Computed values

r2SCAN gives TiRhZn2 (F-43m, #216) a reflectance (450 nm) of 57 %, a reflectance (550 nm) of 50 %, a reflectance (633 nm) of 58 % and a reflectance (650 nm) of 58 %.
r2SCAN predicts that CaRh6In5 (Cmmm, #65) has a reflectance (450 nm) of 47 %, a reflectance (550 nm) of 51 %, a reflectance (633 nm) of 52 % and a reflectance (650 nm) of 52 %.
r2SCAN predicts that Hf4AgAu (P4/mmm, #123) has a reflectance (450 nm) of 51 %, a reflectance (550 nm) of 50 %, a reflectance (633 nm) of 52 % and a reflectance (650 nm) of 54 %.
r2SCAN gives ordered Hf0.5Zr0.5Cu (P4/mmm, #123) a reflectance (450 nm) of 43 %, a reflectance (550 nm) of 48 %, a reflectance (633 nm) of 52 % and a reflectance (650 nm) of 53 %.
r2SCAN gives LiBaCu2P2 (P-3m1, #164) a reflectance (450 nm) of 28 %, a reflectance (550 nm) of 25 %, a reflectance (633 nm) of 28 % and a reflectance (650 nm) of 29 %.
r2SCAN predicts that Mg2Co3P (R-3m) has a reflectance (450 nm) of 52 %, a reflectance (550 nm) of 60 %, a reflectance (633 nm) of 63 % and a reflectance (650 nm) of 63 %.